When IrNb3S6 [P6322, No. 182] is calculated with r²SCAN, the density is 6.36 g/cm³, the energy above competing phases is 29 meV/atom, the cohesive energy is 5.54 eV/atom and the states at Fermi level is 0.24 per eV per atom.
When Ag2ZrBr6 [R-3, No. 148] is calculated with r2SCAN+D4, the density is 5.00 g/cm³ and the energy above competing phases is 7 meV/atom.